* In$_2$Se$_5$ in Cc, at 300 K: r²SCAN+rVV10 single-grain lattice thermal conductivity κ$_l$ (a axis, 100 nm grain) 1.7 W m-1 K-1, lattice thermal conductivity along the b axis within a single 100 nm grain 0.51 W m-1 K-1, lattice thermal conductivity κ$_L$ of an individual 100 nm crystallite along the c axis 0.36 W m-1 K-1
* ThAu$_2$Ge$_2$ in I4/mmm: r²SCAN ρ 12.5 g/cm³